Simulation summary

Calculations on TaU$_2$Na$_3$N$_6$ in C2/m with r2SCAN meta-GGA yield an average atomic basin volume of sodium from Bader analysis of 8.7 Å³, an average atomic basin volume of uranium from Bader analysis of 16.4 Å³, an average atomic basin volume of tantalum from Bader analysis of 10.6 Å³ and an average atomic basin volume of nitrogen from Bader analysis of 16.2 Å³.

With r2SCAN meta-GGA, we obtain for MnVGe in Pnma a 4p orbital population per Ge atom (occupied states) of 3.4 and a mean energy of the filled germanium 4p states measured from the Fermi level of -3.77 eV.

With r2SCAN meta-GGA, we obtain for BaCuTe2O7 in Ama2 (at 600 K) a lattice thermal conductivity κ$_L$ in the a direction of 3.5 W/(m·K), a κ$_{lat}$ (b axis) of 1.0 W/(m·K) and a lattice thermal conductivity along [001] of 2.5 W/(m·K).

With r2SCAN+U, we obtain for PuMnPb$_2$O$_6$ in C2/m an average net Bader charge per Pb atom of 1.38 e, an average net Bader charge per Mn atom of 1.84 e, an average net Bader charge per Pu atom of 2.50 e and an average net Bader charge per O atom of -1.18 e.